First-principles data

- AgCuS in Cmcm: r2SCAN+rVV10 unit cell volume (12 atoms) 221.9 Å³, volume per atom 18.49 Å³
- Au6In5Bi in R32: HSEsol unit cell volume (hexagonal axes, 36 atoms) 799.0 Å³
- CdHg$_5$Se$_2$Te$_4$ in No. 5: Stillinger-Weber (force field) unit cell volume 762.2 Å³, number of formula units Z 2, volume per atom 31.76 Å³
- Sr$_2$TiSnO$_6$ in No. 87: SevenNet-0 (machine-learned potential) unit cell volume (20 atoms) 259.6 Å³, volume per atom 12.98 Å³
- Ta$_2$Ni$_3$Rh in No. 38: optPBE-vdW unit cell volume 168.2 Å³, number of atoms in the cell 12
- Y$_2$ScGaN$_4$ in No. 160: GGA-PBEsol unit cell volume (hexagonal axes) 294.5 Å³, number of formula units Z 3
- LaScRu$_2$O$_6$ in No. 146: r2SCAN meta-GGA unit cell volume (hexagonal axes, Z = 3) 367.5 Å³
- TaW$_2$ in No. 194: HSE06 hybrid DFT unit cell volume 207.1 Å³, number of formula units Z 4
- B19 VPt: MEAM (force field) unit cell volume (Z = 2) 56.16 Å³, volume per atom 14.04 Å³
- In2Ga2As3Sb in P3m1: optB88-vdW unit cell volume 230.1 Å³, number of formula units Z 1
- Fe2WO6 in P42/mmc: GGA-PBE unit cell volume (Z = 2) 612.7 Å³
- Nb5Ga2C4 in P63/mmc: GGA-PBEsol unit cell volume (22 atoms) 287.5 Å³